Computed values

iron difluoride (space group P31m) was studied in GGA-PBE, where its ρ equals 3.54 g/cm3 and its cohesion energy equals 4.25 eV/atom. In experiments on FeF2 (P42/mnm), the cohesive energy is 4.29 eV per atom (heats of formation). In experiments on FeF2 (rutile, P42/mnm), the density is 4.28 g/cm³.